Task: estimate the r²SCAN result for Cu1 O1 Sr1 (P4/nmm, #129).
Answer: unit cell volume (Z = 6) 295.7 Å³